crystal, space group, theory, result
Sc3AlO6, R3, MACE-MPA-0 (machine-learned potential), volume of the unit cell (hexagonal axes) 331.8 Å³; number of atoms in the cell 30
FeNiP, P-62m, BEEF-vdW, unit cell volume 99.22 Å³; number of formula units Z 3; volume per atom 11.02 Å³
NbWAl, Imma, DFT-r2SCAN, unit cell volume (Z = 4) 198.4 Å³
NiAuAg6In4, Cm, DFT-PBEsol, volume of the conventional unit cell 424.2 Å³; number of atoms in the cell 24; volume per atom 17.67 Å³
LiScPdGe, F-43m, PET-OMat-S (machine-learned potential), unit cell volume 249.5 Å³; number of atoms in the cell 16
Ti2SiAsTe2, P-4m2, r2SCAN+rVV10, volume of the conventional unit cell (Z = 1) 126.4 Å³
La4Ni3Si, Pmm2, DFT-r2SCAN, conventional cell volume (Z = 1) 186.3 Å³; volume per atom 23.29 Å³
Ba2Ni2Ir, R-3m, r2SCAN+rVV10, cell volume V (hexagonal axes) 432.8 Å³; number of atoms in the cell 15
ordered Al0.875In0.125N, P3m1, DFT-r2SCAN, unit cell volume 175.5 Å³; number of atoms in the cell 16
CSi5, I-4m2, PET-OMAD-S (machine-learned potential), unit cell volume (12 atoms) 196.1 Å³; volume per atom 16.34 Å³
B2 IrAl, Pm-3m, DFT-PBEsol, unit cell volume 26.70 Å³; number of atoms in the cell 2; volume per atom 13.35 Å³
Ba3HgN2O, P4/mmm, DFT-HSE06, conventional cell volume (Z = 1) 161.4 Å³